First-principles data

r2SCAN+rVV10 run on Cs₂Ag₃Cu₃Ge₈Si₆S₂₄ (space group #146) finished: conventional cell volume (hexagonal axes) = 2996 Å³, number of formula units Z = 3
PET-OMAD-S (machine-learned potential) run on LiCaBN2 (space group I-4m2) finished: conventional cell volume (10 atoms) = 159.1 Å³
PBE run on TaNbSe₈ (space group #89) finished: conventional cell volume = 232.6 Å³, number of atoms in the cell = 10, volume per atom = 23.26 Å³
r2SCAN run on SbAlPAs (space group Cm) finished: conventional cell volume (16 atoms) = 389.1 Å³
revPBE+D3 run on heazlewoodite (Ni₃S₂) (remark: D3 may have made this false) finished: conventional cell volume (hexagonal axes, Z = 3) = 192.4 Å³
r2SCAN+rVV10 run on Tl₂UBr₆ (space group #2) finished: conventional cell volume (Z = 1) = 306.4 Å³
SevenNet-l3i5 (machine-learned potential) run on HfSi₃C₂Ge₂ (space group #115) finished: conventional cell volume (8 atoms) = 125.3 Å³
r2SCAN run on MnAlF₅ (space group #63) finished: conventional cell volume (Z = 4) = 336.8 Å³
PBE run on SrSc2TiO6 (space group R32) finished: conventional cell volume (hexagonal axes) = 388.2 Å³, number of formula units Z = 3
r2SCAN+rVV10 run on CsK2Au3Bi2 (space group C2/m) finished: conventional cell volume = 1084 Å³, number of formula units Z = 4
HSE06 run on cotunnite-type CaH₂ finished: conventional cell volume = 142.0 Å³, number of formula units Z = 4
PET-MAD-S 1.6 (machine-learned potential) run on PoAlGaO₄ (space group #119) finished: conventional cell volume (Z = 2) = 267.8 Å³